r2SCAN+rVV10 predicts that cubic ZnInBi (space group F-43m) has a number of 3d electrons per zinc atom in filled states of 10, an occupied Zn 3d band centre relative to EF of -7.87 eV, a number of 5s electrons per indium atom in filled states of 1.7, an occupied In 5s band centre relative to EF of -4.81 eV, a number of 5p electrons per indium atom in filled states of 2.0 and a number of 6s electrons per bismuth atom in filled states of 1.8.
r2SCAN+rVV10 gives triclinic Y6FeI10 (space group P-1) a number of 4d electrons per yttrium atom in filled states of 2.0, a band center ε_4d − E_VBM of occupied Y states of -2.68 eV, a number of 3d electrons per iron atom in filled states of 6.9, a band center ε_3d − E_VBM of occupied Fe states of -1.36 eV, a number of 5p electrons per iodine atom in filled states of 5.3 and a band center ε_5p − E_VBM of occupied I states of -3.95 eV.
r2SCAN+rVV10 gives triclinic C7H14N4O3 (space group P-1) a number of 2p electrons per carbon atom in filled states of 2.5, a band center ε_2p − E_VBM of occupied C states of -4.91 eV, a number of 1s electrons per hydrogen atom in filled states of 0.6, a band center ε_1s − E_VBM of occupied H states of -5.76 eV, a number of 2p electrons per oxygen atom in filled states of 4.8 and a band center ε_2p − E_VBM of occupied O states of -2.89 eV.
r2SCAN meta-GGA gives KPdF3 (space group Pm-3m) a number of 3p electrons per potassium atom in filled states of 6.0, a band center ε_3p − E_VBM of occupied K states of -12.35 eV, a number of 4d electrons per palladium atom in filled states of 8.3, a band center ε_4d − E_VBM of occupied Pd states of -1.63 eV, a number of 2p electrons per fluorine atom in filled states of 5.7 and a band center ε_2p − E_VBM of occupied F states of -4.03 eV.
r2SCAN+U+rVV10 predicts that monoclinic PbFe2Cl8 (space group C2/m) has a number of 6s electrons per lead atom in filled states of 2.0, a band center ε_6s − E_VBM of occupied Pb states of -5.91 eV, a number of 6p electrons per lead atom in filled states of 1.2, a number of 3d electrons per iron atom in filled states of 5.8, a band center ε_3d − E_VBM of occupied Fe states of -5.28 eV and a number of 3p electrons per chlorine atom in filled states of 5.5.
r2SCAN+rVV10 gives monoclinic C16H14OS (space group Pc) a number of 2p electrons per carbon atom in filled states of 2.9, a band center ε_2p − E_VBM of occupied C states of -4.84 eV, a number of 1s electrons per hydrogen atom in filled states of 0.7, a band center ε_1s − E_VBM of occupied H states of -5.78 eV, a number of 2p electrons per oxygen atom in filled states of 4.2 and a band center ε_2p − E_VBM of occupied O states of -4.66 eV.
r2SCAN meta-GGA gives orthorhombic Ce2ZrS5 (space group Pnma) a number of 5d electrons per cerium atom in filled states of 1.8, a number of 4f electrons per cerium atom in filled states of 1.2, a band center ε_4f − E_VBM of occupied Ce states of -0.41 eV, a number of 4d electrons per zirconium atom in filled states of 2.5, a number of 3p electrons per sulfur atom in filled states of 4.6 and a band center ε_3p − E_VBM of occupied S states of -3.38 eV.
r2SCAN meta-GGA predicts that orthorhombic TaNiAu (space group Imm2) has a number of 5d electrons per tantalum atom in filled states of 4.1, an occupied Ta 5d band centre relative to EF of -3.04 eV, a number of 3d electrons per nickel atom in filled states of 8.9, an occupied Ni 3d band centre relative to EF of -2.08 eV, a number of 5d electrons per gold atom in filled states of 9.5 and an occupied Au 5d band centre relative to EF of -5.96 eV.
r2SCAN meta-GGA gives tetragonal Ni7GaSb2 (space group I4/mmm) a number of 3d electrons per nickel atom in filled states of 8.9, an occupied Ni 3d band centre relative to EF of -1.79 eV, a number of 4s electrons per gallium atom in filled states of 1.3, an occupied Ga 4s band centre relative to EF of -7.68 eV, a number of 4p electrons per gallium atom in filled states of 2.6 and an occupied Ga 4p band centre relative to EF of -4.17 eV.
r2SCAN meta-GGA predicts that orthorhombic La4GeSi3 (space group Pmm2) has a number of 4p electrons per germanium atom in filled states of 2.8, an occupied Ge 4p band centre relative to EF of -2.71 eV, a number of 3p electrons per silicon atom in filled states of 2.8 and an occupied Si 3p band centre relative to EF of -2.68 eV.
r2SCAN meta-GGA gives tetragonal Nb2RhPd (space group P4/mmm) a number of 4d electrons per niobium atom in filled states of 4.2, an occupied Nb 4d band centre relative to EF of -2.32 eV, a number of 4d electrons per rhodium atom in filled states of 8.2, an occupied Rh 4d band centre relative to EF of -2.90 eV, a number of 4d electrons per palladium atom in filled states of 9.1 and an occupied Pd 4d band centre relative to EF of -3.88 eV.
r2SCAN meta-GGA predicts that orthorhombic Y2Pd5Ga4 (space group Fmmm) has a number of 4p electrons per gallium atom in filled states of 2.2 and an occupied Ga 4p band centre relative to EF of -3.29 eV.
r2SCAN meta-GGA gives tetragonal Th5Ge4As (space group I4/m) a number of 6d electrons per thorium atom in filled states of 2.6, a number of 5f electrons per thorium atom in filled states of 0.4, an occupied Th 5f band centre relative to EF of -1.45 eV, a number of 4s electrons per germanium atom in filled states of 1.3, an occupied Ge 4s band centre relative to EF of -7.89 eV and a number of 4p electrons per germanium atom in filled states of 3.0.
r2SCAN+U predicts that Na2LiNi3O6 (space group P-1) has a number of 3d electrons per nickel atom in filled states of 8.1, a band center ε_3d − E_VBM of occupied Ni states of -3.60 eV, a number of 2p electrons per oxygen atom in filled states of 5.1 and a band center ε_2p − E_VBM of occupied O states of -3.22 eV.
r2SCAN meta-GGA predicts that monoclinic SrCa6Ag2 (space group C2/m) has a number of 4d electrons per silver atom in filled states of 9.9 and an occupied Ag 4d band centre relative to EF of -5.09 eV.
r2SCAN meta-GGA gives cubic V6NiGa (space group Pm-3) a number of 4p electrons per gallium atom in filled states of 2.7 and an occupied Ga 4p band centre relative to EF of -3.14 eV.